Simulation summary

1. Au2Ge (P63/mmc): AM05 (remark: doubtful: it includes the strain energy of another functional's geometry) formation energy 0.1 eV/atom
2. Sr<sub>2</sub>Ca<sub>2</sub>SnS<sub>5</sub> (C2/m, no. 12): r2SCAN formation energy -2.0 eV/atom